With GGA-PBEsol, we obtain for In2Ga2PSbAs2 (Pm) a unit cell volume (8 atoms) of 208.6 Å³.
With r2SCAN+rVV10, we obtain for PbFCl-type CaHCl (P4/nmm, tetragonal) a unit cell volume (Z = 2) of 98.28 Å³ and a volume per atom of 16.38 Å³.